Formula & Symmetry & Theory & Result & expt. \\
\hline
Ir$_{2}$Ge$_{3}$ & R$\bar{3}$c, rhombohedral & the RPA on formation and cohesion (on r²SCAN's orbitals) & cohesive energy E$_{coh}$ from ACFDT-RPA 5.39 eV atom⁻¹; RPA energy of formation ΔE$_{f}$ -0.18 eV atom⁻¹ & - \\
ZrIrSb & F$\bar{4}$3m, cubic & the RPA on formation and cohesion (on r²SCAN's orbitals) & cohesive energy E$_{coh}$ from ACFDT-RPA 6.35 eV atom⁻¹ & - \\
Fe$_{2}$IrGa & F$\bar{4}$3m, cubic & the RPA on formation and cohesion (on r²SCAN's orbitals) & cohesive energy E$_{coh}$ from ACFDT-RPA 4.90 eV atom⁻¹; RPA energy of formation ΔE$_{f}$ -0.298 eV atom⁻¹ & - \\
SrMg$_{2}$Pd & Cmcm, orthorhombic & the RPA on formation and cohesion (on r²SCAN's orbitals) & cohesive energy E$_{coh}$ from ACFDT-RPA 2.41 eV atom⁻¹; RPA energy of formation ΔE$_{f}$ -0.45 eV atom⁻¹ & - \\
cubic magnesium silicide & - & the RPA on formation and cohesion (on r²SCAN's orbitals) & cohesive energy E$_{coh}$ from ACFDT-RPA 2.62 eV atom⁻¹; RPA energy of formation ΔE$_{f}$ -0.22 eV atom⁻¹ & formation enthalpy -63.59 kJ/mol, or -0.2197 eV/atom (cubic) \\